Calculated properties

[TASK] orthorhombic CoAsO4 (space group Cmmm): theoretical E_gap = 0.00 eV
[r2SCAN+rVV10 with HSE06 band edges] cubic lead sulfide (100) covered by hexagonal tungsten diboride (10-12) (remark: this method failed a lab check: a barrier's change between two metals on one substrate): barrier height Φ_Bp = 0.584 eV
[r2SCAN shifted to the HSE06 gap] LiMoO2(AsO4) (space group Pna21): direct absorption onset at α = 1 μm⁻¹ = 4.29 eV, theoretical absorption onset relative to the band gap = 0.19 eV, direct absorption onset at α = 10 μm⁻¹ = 4.75 eV, direct optical absorption coefficient α at λ = 589 nm = 0.00 per μm, ideal solar conversion efficiency of a 0.5 micron thick PV cell without phonon-assisted absorption = 0.0 %
[DFT (r2SCAN)] hexagonal Sc2Zr3Pt3 (space group P63/mcm): volume per atom = 19.5 A^3/atom